* Rb$_2$KIrCl$_6$ (P-3m1): r²SCAN+rVV10 E above hull 27 meV atom⁻¹, E$_{coh}$ 3.50 eV atom⁻¹, density 3.25 g/cc, formation energy with SOC -1.704 eV atom⁻¹